Calculated properties

MnIr3 (Pmmn) by r²SCAN → magnitude of the spin contribution to the manganese magnetic moment in the presence of SOC 3.39 μ_B
RbTlWBr6 (P-31c) by r2SCAN+U+rVV10 → magnitude of the spin contribution to the tungsten magnetic moment in the presence of SOC 1.37 μ_B, net spin moment μS from a spin-orbit calculation 1.94 μB per formula unit
Ti₆CoSb₂ (P6̄2m, hexagonal) by r²SCAN → magnitude of the spin contribution to the cobalt magnetic moment in the presence of SOC 0.39 μ_B
Hf₃FeCo₈ (R3m, rhombohedral) by r²SCAN → magnitude of the spin contribution to the hafnium magnetic moment in the presence of SOC 0.30 μ_B, magnitude of the spin contribution to the iron magnetic moment in the presence of SOC 3.12 μ_B, net spin moment μS from a spin-orbit calculation 12.76 μB per formula unit
Ac₂NpO₆ (Pnnm, orthorhombic) by r2SCAN+U → magnitude of the spin contribution to the neptunium magnetic moment in the presence of SOC 0.94 μ_B, net spin moment μS from a spin-orbit calculation 0.95 μB per formula unit
MgOsF₆ (R3̄, rhombohedral) by r²SCAN → magnitude of the spin contribution to the osmium magnetic moment in the presence of SOC 0.96 μ_B, net spin moment μS from a spin-orbit calculation 1.88 μB per formula unit
BaSr2Au (R-3m) by r²SCAN → magnitude of the spin contribution to the barium magnetic moment in the presence of SOC 0.16 μ_B
MnSnVF₆ (P3̄1c, trigonal) by r2SCAN+U → magnitude of the spin contribution to the manganese magnetic moment in the presence of SOC 4.27 μ_B, magnitude of the spin contribution to the vanadium magnetic moment in the presence of SOC 2.28 μ_B, net spin moment μS from a spin-orbit calculation 2.00 μB per formula unit
HgNp₂Cl₆ (C2/m, monoclinic) by r2SCAN+rVV10 → magnitude of the spin contribution to the neptunium magnetic moment in the presence of SOC 3.53 μ_B
Rb2KHgF6 (P-1) by r²SCAN → magnitude of the spin contribution to the mercury magnetic moment in the presence of SOC 0.34 μ_B, net spin moment μS from a spin-orbit calculation 0.97 μB per formula unit
Hf₂Cr₃Fe (C2/m, monoclinic) by r²SCAN → magnitude of the spin contribution to the hafnium magnetic moment in the presence of SOC 0.27 μ_B, magnitude of the spin contribution to the iron magnetic moment in the presence of SOC 2.19 μ_B, net spin moment μS from a spin-orbit calculation 2.61 μB per formula unit
AgMn₂GeTe₄ (I4̄2m, tetragonal) by r2SCAN+rVV10 → magnitude of the spin contribution to the manganese magnetic moment in the presence of SOC 4.31 μ_B, net spin moment μS from a spin-orbit calculation 9.02 μB per formula unit
RbAuPaTe₃ (Cmcm, orthorhombic) by r2SCAN+rVV10 → magnitude of the spin contribution to the protactinium magnetic moment in the presence of SOC 0.98 μ_B
Ti₂CrPt₉ (P4/mmm, tetragonal) by r²SCAN → magnitude of the spin contribution to the chromium magnetic moment in the presence of SOC 3.37 μ_B, net spin moment μS from a spin-orbit calculation 3.45 μB per formula unit
Cs₂PuBr₂Cl₄ (I4/mmm, tetragonal) by r2SCAN+U → magnitude of the spin contribution to the plutonium magnetic moment in the presence of SOC 3.70 μ_B
SrPaF₆ (Fm3̄m, cubic) by r²SCAN → magnitude of the spin contribution to the protactinium magnetic moment in the presence of SOC 0.75 μ_B, net spin moment μS from a spin-orbit calculation 0.95 μB per formula unit
NaAgPuS₃ (P2₁/m, monoclinic) by r²SCAN → magnitude of the spin contribution to the plutonium magnetic moment in the presence of SOC 3.84 μ_B, net spin moment μS from a spin-orbit calculation 3.86 μB per formula unit
Tl₂ReBr₂Cl₄ (I4/mmm, tetragonal) by r2SCAN+rVV10 → magnitude of the spin contribution to the rhenium magnetic moment in the presence of SOC 1.75 μ_B
TiMnNi₂Ir₂Al₂ (P4̄m2, tetragonal) by r²SCAN → magnitude of the spin contribution to the manganese magnetic moment in the presence of SOC 3.62 μ_B, magnitude of the spin contribution to the nickel magnetic moment in the presence of SOC 0.52 μ_B, net spin moment μS from a spin-orbit calculation 4.69 μB per formula unit
CeIrSb (Pnma, orthorhombic) by r²SCAN → magnitude of the spin contribution to the cerium magnetic moment in the presence of SOC 0.75 μ_B
Cs₂RbAuF₆ (Fm3̄m, cubic) by r²SCAN → magnitude of the spin contribution to the gold magnetic moment in the presence of SOC 1.00 μ_B
Na₂UV₂O₆ (C2/m, monoclinic) by r2SCAN+U → magnitude of the spin contribution to the uranium magnetic moment in the presence of SOC 1.01 μ_B, magnitude of the spin contribution to the vanadium magnetic moment in the presence of SOC 1.84 μ_B, net spin moment μS from a spin-orbit calculation 5.93 μB per formula unit
Tl₂MgU₂Se₆ (C2/m, monoclinic) by r2SCAN+rVV10 → magnitude of the spin contribution to the uranium magnetic moment in the presence of SOC 1.88 μ_B
trirutile cobalt tantalate by r2SCAN+U → magnitude of the spin contribution to the cobalt magnetic moment in the presence of SOC 2.62 μ_B
Sr₃Co₂Sn₇ (Cmmm, orthorhombic) by r²SCAN → magnitude of the spin contribution to the cobalt magnetic moment in the presence of SOC 1.06 μ_B
MnPt8Al2 (C2/m) by r²SCAN → magnitude of the spin contribution to the manganese magnetic moment in the presence of SOC 4.02 μ_B
Fe2IrO6 (Pnnm) by r2SCAN+U → magnitude of the spin contribution to the iron magnetic moment in the presence of SOC 3.85 μ_B, magnitude of the spin contribution to the iridium magnetic moment in the presence of SOC 0.88 μ_B
CrNi₁₄Ir (Amm2, orthorhombic) by r²SCAN → magnitude of the spin contribution to the chromium magnetic moment in the presence of SOC 2.39 μ_B, magnitude of the spin contribution to the iridium magnetic moment in the presence of SOC 0.21 μ_B, net spin moment μS from a spin-orbit calculation 12.62 μB per formula unit
PbGdAgSe₃ (P2₁/m, monoclinic) by r2SCAN+rVV10 → magnitude of the spin contribution to the gadolinium magnetic moment in the presence of SOC 6.96 μ_B
NaPuSnBr6 (P-31c) by r2SCAN+rVV10 → magnitude of the spin contribution to the plutonium magnetic moment in the presence of SOC 4.64 μ_B, net spin moment μS from a spin-orbit calculation 4.86 μB per formula unit
TaCrPt6 (P4/mmm) by r²SCAN → magnitude of the spin contribution to the chromium magnetic moment in the presence of SOC 3.44 μ_B, net spin moment μS from a spin-orbit calculation 3.63 μB per formula unit
Sr₂ScSnO₆ (Fm3̄m, cubic) by r²SCAN → magnitude of the spin contribution to the oxygen magnetic moment in the presence of SOC 0.17 μ_B, net spin moment μS from a spin-orbit calculation 1.00 μB per formula unit